Simulation summary

Sr$_{2}$AgBi [Fm$\bar{3}$m, #225] by PET-OMAD-S (machine-learned potential) -> bulk elastic modulus 34 GPa